First-principles data

crystal, space group, system, functional, electron mobility (μ_e) in the PD [cm2/V·s], hole mobility in the photodiode [cm2/V·s]
rhombohedral CaGeTe2, "R-3m, no. 166", "wavelength: 940, thickness: 800, diameter: 10, bias: 2.8, gap: HSE06, bands: hse06", AMSET (on HSE06's bands), 71.6, 19.0